First-principles data

formula	space group	functional	remark	result
Lu2Ta3N4	I4/mmm	r²SCAN, harmonic	-	vib. entropy (298 K, r2SCAN) 223.2 J/(mol K); highest Γ-point phonon frequency without LO-TO splitting (r2SCAN) 661 cm-1; largest-magnitude imaginary frequency in the r2SCAN phonon spectrum (shown as negative, 0 if none) 0 cm-1; lowest Γ-point optical phonon frequency (r2SCAN, negative if imaginary) 65 cm-1; mean phonon wavenumber at the r²SCAN level 300 cm-1; zero-point energy (r2SCAN) 55.9 meV per atom
TiCoRuGa	F-43m	r²SCAN	-	energy above the hull (EAH) 0.0 meV per atom; cohesive energy Ec 5.24 eV per atom; density of states at the Fermi level 0.06 per eV per atom; bare Sommerfeld coefficient 0.60 mJ/(mol K²); mass density 8.88 g/cm^3
AgIn with Fe on 3 of 10 Ag sites and Pb on 5 of 10 In sites	-	r²SCAN	it fails the test of stability	ΔV/V on formation from the elements -1.96 %; enthalpy of formation from the elements 0.1881 eV/atom; energy above competing phases 0.2195 eV/atom
SrLaAu2	Fm-3m	r²SCAN	-	energy above the hull (EAH) 51 meV per atom; cohesive energy Ec 3.95 eV per atom; density of states at the Fermi level 0.77 per eV per atom; bare Sommerfeld coefficient 7.28 mJ/(mol K²); mass density 9.57 g/cm^3; DFT+SOC formation energy -0.816 eV per atom
In2AlSb3	I-4m2	GGA-PBEsol	-	lowest Γ-point phonon frequency excluding acoustic modes (imaginary reported as negative) 36.14 cm-1; mean linear expansion coefficient α at 300 K 4.704 ppm/K; macroscopic Grüneisen parameter at 300 K 0.541; Cp at 300 K 142.86 J/(mol K); S_298.15 244.38 J/(mol K)
HfCoV2Ge2	I4mm	PBEsol+DMFT	-	Sommerfeld parameter γ 20.904 mJ/(mol K²)
monoclinic ErO(OH)	-	r²SCAN	-	50 K vibrational entropy 4.8 J/(mol K); 100 K vibrational entropy 17.6 J/(mol K); 200 K vibrational entropy 46.8 J/(mol K); 298 K vibrational entropy 72.0 J/(mol K); 600 K vibrational entropy 127.2 J/(mol K); 1000 K vibrational entropy 172.0 J/(mol K)
Rb2MnF6	P63mc	r²SCAN+U	-	isochoric molar heat capacity at 50 K 64.8 J/(mol K); isochoric molar heat capacity at 100 K 111.6 J/(mol K); isochoric molar heat capacity at 200 K 163.8 J/(mol K); isochoric molar heat capacity at 298 K 189.0 J/(mol K); isochoric molar heat capacity at 600 K 214.2 J/(mol K); isochoric molar heat capacity at 1000 K 220.5 J/(mol K)
FeRhIrZn	F-43m	r²SCAN	-	energy above the hull (EAH) 0.0 meV per atom; cohesive energy Ec 5.00 eV per atom; density of states at the Fermi level 0.32 per eV per atom; bare Sommerfeld coefficient 3.00 mJ/(mol K²); mass density 12.95 g/cm^3; DFT+SOC formation energy -0.316 eV per atom
ordered Ba0.5Sr0.5F2	I41/amd	r²SCAN, quasi-harmonic to first order, at constant pressure, with the electrons' part, if any	-	constant-pressure heat capacity Cp at 300 K computed with the r2SCAN functional 71.1 J/(mol K)
La3IrIn3Sn2	P-62m	r²SCAN	-	energy above the hull (EAH) 0.0 meV per atom; cohesive energy Ec 4.44 eV per atom; density of states at the Fermi level 0.26 per eV per atom; bare Sommerfeld coefficient 5.58 mJ/(mol K²); mass density 8.19 g/cm^3; DFT+SOC formation energy -0.814 eV per atom
Bi6RuO12	P-1	r²SCAN	-	50 K vibrational entropy 66 J/(mol K); 100 K vibrational entropy 179 J/(mol K); 200 K vibrational entropy 376 J/(mol K); 298 K vibrational entropy 526 J/(mol K); 600 K vibrational entropy 830 J/(mol K); 1000 K vibrational entropy 1066 J/(mol K)
Sc4RuAu2Ga	R-3m	PBEsol+DMFT	-	Sommerfeld parameter γ 12.048 mJ/(mol K²)
MgZn2S3	Cmc21	r²SCAN+rVV10, harmonic	-	first phonon band gap edge ratio from r2SCAN (upper/lower, 1 when there is no gap) 1.16; zero-point energy (r2SCAN) 42.1 meV per atom; vib. entropy (298 K, r2SCAN) 168.0 J/(mol K)
ordered Ba0.5Ca0.5Rh2	F-43m	r²SCAN	-	cohesive energy Ec 4.56 eV per atom; density of states at the Fermi level 0.81 per eV per atom; bare Sommerfeld coefficient 5.70 mJ/(mol K²); mass density 8.60 g/cm^3
ordered Hf0.1875Zr0.8125	Amm2	r²SCAN	-	energy above the hull (EAH) 29 meV per atom; cohesive energy Ec 5.80 eV per atom; density of states at the Fermi level 0.73 per eV per atom; bare Sommerfeld coefficient 1.71 mJ/(mol K²); mass density 7.67 g/cm^3; DFT+SOC formation energy 0.010 eV per atom
Ru3OsP2O10	C2/m	PBEsol+DMFT	doubtful: the k-mesh, or the interpolation on it, may be too coarse	Sommerfeld parameter γ 19.87 mJ/(mol K²)
Th2CP	R-3m	r²SCAN	-	energy above the hull (EAH) 0.0 meV per atom; cohesive energy Ec 6.80 eV per atom; density of states at the Fermi level 0.41 per eV per atom; bare Sommerfeld coefficient 3.88 mJ/(mol K²); mass density 9.44 g/cm^3; DFT+SOC formation energy -1.085 eV per atom
LaMgBi2	P4/nmm	r²SCAN+rVV10	-	energy above the hull (EAH) 48 meV per atom; cohesive energy Ec 3.53 eV per atom; density of states at the Fermi level 0.36 per eV per atom; bare Sommerfeld coefficient 3.36 mJ/(mol K²); mass density 8.10 g/cm^3; DFT+SOC formation energy -0.725 eV per atom
V3Al	Cmcm	PBEsol+DMFT	-	Sommerfeld parameter γ 6.600 mJ/(mol K²)
Sc8Sn2Te	C2/m	r²SCAN	-	energy above the hull (EAH) 111 meV per atom; cohesive energy Ec 4.24 eV per atom; density of states at the Fermi level 0.64 per eV per atom; bare Sommerfeld coefficient 16.5 mJ/(mol K²); mass density 4.62 g/cm^3; DFT+SOC formation energy -0.512 eV per atom
La3P2Te	Immm	r²SCAN+rVV10	-	energy above the hull (EAH) 40 meV per atom; cohesive energy Ec 5.57 eV per atom; density of states at the Fermi level 0.32 per eV per atom; bare Sommerfeld coefficient 4.56 mJ/(mol K²); mass density 5.68 g/cm^3; DFT+SOC formation energy -1.860 eV per atom
CaNi4Bi12	Im-3	r²SCAN+rVV10	-	energy above the hull (EAH) 17 meV per atom; cohesive energy Ec 3.18 eV per atom; density of states at the Fermi level 0.51 per eV per atom; bare Sommerfeld coefficient 20.6 mJ/(mol K²); mass density 10.42 g/cm^3; DFT+SOC formation energy -0.056 eV per atom
ScGaO3	C2/c	r²SCAN	-	50 K vibrational entropy 3.5 J/(mol K); 100 K vibrational entropy 17.0 J/(mol K); 200 K vibrational entropy 52.5 J/(mol K); 298 K vibrational entropy 85.5 J/(mol K); 600 K vibrational entropy 159.0 J/(mol K); 1000 K vibrational entropy 219.5 J/(mol K)